Compound, Symmetry, Method, Remark, Result
FeYbO₃ orthoferrite, -, DFT-PBEsol, -, unit cell volume (20 atoms) 204.9 Å³
NbMgI₆, F222, r²SCAN+rVV10, -, unit cell volume 2331 Å³; number of formula units Z 8; volume per atom 36.42 Å³
InIr₂Ti, P4/mmm, DFT-PBEsol, -, cell volume V (4 atoms) 62.18 Å³
AgBI₄, I222, r²SCAN+rVV10, -, cell volume V 424.6 Å³; number of formula units Z 2; volume per atom 35.38 Å³
NbTiBa₂O₆, P4/mmm, DFT-PBEsol, -, conventional cell volume (10 atoms) 131.5 Å³
SnLa₃, P6₃/mmc, r²SCAN+rVV10, -, unit cell volume 252.6 Å³; number of formula units Z 2
HfBaSiO₅, C2/c, DFT-PBEsol, -, unit cell volume (Z = 4) 451.0 Å³
Pt₄SiGe₃, R3, DFT-PBE, -, cell volume (hexagonal axes) 392.0 Å³; number of formula units Z 3
NaHHfF6, P1, DFT-PBEsol, -, unit cell volume 123.7 Å³; number of atoms in the cell 9
Cu2GaAlS4, I-4, DFT-HSE06, -, conventional cell volume (16 atoms) 301.0 Å³
Fe₂CoO₄, Imma, PBE+D3, D3 may have made this false, cell volume V 285.3 Å³; number of atoms in the cell 28
ZnYKCl₆, P312, PET-OMat-S (machine-learned potential), -, cell volume (Z = 1) 272.7 Å³